Sr3In2Al (Pnma) | DFT (r2SCAN) | 5s orbital population per In atom (occupied states): 1.5 | In 5s-band center vs. E$_{F}$ (occupied states): -5.14 eV | 5p orbital population per In atom (occupied states): 3.0 | In 5p-band center vs. E$_{F}$ (occupied states): -1.17 eV | 3p orbital population per Al atom (occupied states): 2.6 | Al 3p-band center vs. E$_{F}$ (occupied states): -2.01 eV
ScIn$_{3}$S$_{6}$ (R3, No. 146) | r2SCAN, of the electrons alone, at long wavelengths | birefringence δ: 0.021 | refractive index: 2.784
P6/mmm ZrB$_{2}$(11-20)/P-1 HfZrO$_{4}$(001) [baddeleyite (001)] | r2SCAN+rVV10 (remark: this method failed a lab check: work of separation) | interface separation energy: 2.46 J/m2
CuAg$_{2}$Zn$_{3}$ (Cmmm, No. 65) | DFT (r2SCAN) | interband ε$_{2}$ at 0.5 eV: 113 | interband ε$_{2}$ at 0.75 eV: 45 | interband ε$_{2}$ at 1 eV: 17 | interband ε$_{2}$ at 1.25 eV: 6.9 | interband ε$_{2}$ at 1.5 eV: 3.7 | interband ε$_{2}$ at 2 eV: 3.2
SiO$_{2}$ (P2$_{1}$/c, No. 14), valence-band holes | HSE06+SOC | Seebeck coefficient (1e+18 cm⁻³ doping, 900 K): 812 uV/K | Seebeck coefficient (1e+19 cm⁻³ doping, 900 K): 614 uV/K | Seebeck coefficient (1e+20 cm⁻³ doping, 900 K): 416 uV/K | Seebeck coefficient (1e+21 cm⁻³ doping, 900 K): 224 uV/K
La$_{3}$FeO$_{6}$ (Cmc2$_{1}$, No. 36) | r2SCAN+U shifted to the HSE06 gap | static refractive index n(0): 1.99 | electronic contribution to the dielectric constant: 3.98 | optical constant n at 589 nm: 2.04 | static electronic birefringence: 0.025 | birefringence at 589 nm: 0.029 | ν$_{d}$: 32
Hf$_{4}$O (Fdd2, No. 43) | DFT (r2SCAN) | shear elastic modulus: 79.2 GPa | modulus of elasticity in tension: 201 GPa | Poisson ratio (ν): 0.27 | volumetric mass density: 13.3 g/cc | inverse volume compressibility: 145 GPa | universal anisotropy index (5G_V/G$_{R}$ + K$_{V}$/K$_{R}$ − 6): 0.32
corundum Al$_{2}$O$_{3}$, neutral vacancy on the O sublattice, neutral charge state | hybrid DFT (HSE06) (remark: this method missed its lab check) | formation energy E$_{f}$ for μ = ½E(isolated O$_{2}$): 7.14 eV
AlSi (P-3, No. 147) | DFT (r2SCAN) | magnetization M: 0.0 μB per atom
MgCd$_{2}$Sc$_{6}$Zn$_{3}$ (Cmmm, No. 65) | DFT (r2SCAN) | ΔE$_{f}$: -0.3 eV atom⁻¹
Pb$_{2}$Sn$_{6}$Se$_{7}$S (Cm, No. 8), biaxially strained by +1% in the (010) plane | rev-vdW-DF2 | directional harmonic mean hole mass ⟨1/m$_{h}$*⟩⁻¹: 0.197 m_e | strain energy: 0.814 meV/atom | direction-averaged in-plane stress σ$_{ip}$ (positive for tension): 0.491 GPa
Eu2Ta2O7Cl2 (C2/m) | DFT (r2SCAN) | 2p orbital population per O atom (occupied states): 4.9 | occupied O 2p band centre relative to the VBM: -2.44 eV | 3p orbital population per Cl atom (occupied states): 5.4 | occupied Cl 3p band centre relative to the VBM: -1.56 eV
CdZn$_{2}$S$_{3}$ (Cc, No. 9), neutral vacancy on the Cd sublattice, Cd-rich | DFT (r2SCAN) | total moment difference (final − initial): 0.0 Bohr magnetons
Cs4IrO4 (C2/m), at 300 K | DFT (r2SCAN) | phonon thermal conductivity: 0.96 W/(m·K) | isotopically pure lattice thermal conductivity: 0.97 W/(m·K) | polycrystalline lattice thermal conductivity (100 nm grain size): 0.83 W/(m·K) | phonon thermal diffusivity D$_{ph}$: 0.65 mm²/s | heat capacity at constant volume (C$_{v}$): 1.48 MJ/(m³ K) | anharmonic phonon linewidth as a percentage of phonon frequency (weighted by heat capacity): 5.1
KEu(SO$_{4}$)$_{2}$ (P-3m1, No. 164) | hybrid DFT (HSE06) | calculated smallest direct gap: 2.87 eV
HgCd$_{3}$Cl$_{8}$ (R-3m, No. 166), substitutional Pm on the Hg site, equilibrated with the crystal's decomposition phases | r2SCAN+rVV10 with HSE06 band edges | formation energy in the +1 charge state with the Fermi level at the valence band maximum: -1.19 eV | formation energy in the -1 charge state with the Fermi level at the valence band maximum: 5.24 eV
NbAs (I4$_{1}$md, No. 109), +0.75% shear deformation between [100] and [001] | MACE-MPA-0 (machine-learned potential) | strain energy: 0.287 meV/atom | shear stress: 0.703 GPa
SrMg$_{2}$PtIn (I4mm, No. 107) | DFT (r2SCAN) | abs. cross section per particle volume (small sphere in water, 400–700 nm): 31 μm²/μm³ | abs. cross section per particle volume (small sphere in water, 700–1350 nm): 4.5 μm²/μm³
C$_{5}$H$_{5}$ClISb (P2$_{1}$/m, No. 11) | HSE06+D3(BJ) | calculated direct gap E$_{g}$,dir: 1.997 eV
La2Ni4InAs3 (P-4m2) | DFT (r2SCAN) | L*: 73 | a*: 1 | CIE 1976 b* coordinate: 4 | C*: 4
CdAlBiTe (R3m, No. 160) | r2SCAN+rVV10 | avg. on-site spring constant k of Cd: 77 N/m | avg. on-site spring constant k of Al: 115 N/m | avg. on-site spring constant k of Bi: 123 N/m | avg. on-site spring constant k of Te: 110 N/m
BeAl$_{2}$SiO$_{6}$ (P4$_{2}$/nmc, No. 137), temperature: 300 | hybrid DFT (HSE06) | lattice thermal cond. κ$_{latt}$ ∥ c (T = 300 K, HSE06, Boltzmann eq.): 24.34 W/(m·K)
NaHgAuSe$_{2}$ (Pccm, No. 49) | r2SCAN+rVV10 | electron density-of-states effective mass: 0.39 m_e | 300 K effective density of conduction-band states N$_{C}$: 6.1e+18 cm⁻³ | splitting between the lowest and second-lowest conduction bands: 0.23 eV | hole eff. mass: 0.78 m_e | m*$_{DOS}$,h: 1.8 m_e | hole effective density of states (Nv) at 300 K: 6.1e+19 cm⁻³
YCrPt$_{6}$ (P4/mmm, No. 123) | DFT (r2SCAN) | calculated E$_{g}$ (with SOC): 0.00 eV
MnNi$_{2}$Al$_{5}$ (I4/mmm, No. 139) | r2SCAN+SOC | spin-only saturation magnetization μ₀M_s: 0.29 T
NaEr(PO4)F (C2/m), holes | hybrid DFT (HSE06) (remark: The holes are so heavy that they may hop rather than move in bands, which the calculation assumes) | Seebeck coefficient (1e+18 cm⁻³ doping, 300 K): 806 uV/K | Seebeck coefficient (1e+19 cm⁻³ doping, 300 K): 608 uV/K | Seebeck coefficient (1e+20 cm⁻³ doping, 300 K): 410 uV/K | Seebeck coefficient (1e+21 cm⁻³ doping, 300 K): 216 uV/K
Cr(BF$_{4}$)$_{2}$ (C2/m, No. 12) | r2SCAN+U+rVV10 | hydrostatic pressure coefficient of the energy gap: -11.2 meV/GPa | calculated change in band gap per unit volumetric strain: 0.18 eV | calculated derivative of the smallest direct gap with respect to ln V: 0.18 eV | volume dependence of the magnetic moment, ∂ln m/∂ln V: 0.01 | inverse volume compressibility: 16.0 GPa
C$_{5}$H$_{6}$N$_{6}$S$_{4}$ (P-1, No. 2) | r2SCAN+rVV10 | stiffness coefficient c$_{11}$: 26.7 GPa | stiffness coefficient c$_{12}$: 12.2 GPa | stiffness coefficient c$_{13}$: 15.4 GPa | stiffness coefficient c$_{22}$: 19.3 GPa | stiffness coefficient c$_{23}$: 5.0 GPa | stiffness coefficient c$_{33}$: 38.9 GPa
Zr$_{2}$AlAs (Amm2, No. 38) | DFT (r2SCAN) | ΔE$_{f}$: -0.9 eV atom⁻¹
Eu$_{6}$Mg$_{7}$H$_{26}$ (C2/m, No. 12) | DFT (r2SCAN) | volumetric mass density: 4.16 g/cc
Mg$_{3}$TeO$_{6}$ (R-3, No. 148), substitutional Mn on the Mg site | r2SCAN with HSE06 band edges | 300 K emission peak width (FWHM) for capture of a VBM hole by the 0 charge state: 0.73 eV
K$_{2}$Mn$_{3}$Po$_{4}$ (Ibam, No. 72) | r2SCAN+rVV10 | V/N: 34 A^3/atom